Formula; Symmetry; Method; Remark; Hole effective mass (harmonic mean over directions) [m_e]
PbThCs2S4; P2/m; r2SCAN; doubtful; 0.610